First-principles data

GaBN₂ (space group P4̄m2) by r²SCAN50 → unit cell volume (4 atoms) 32.62 Å³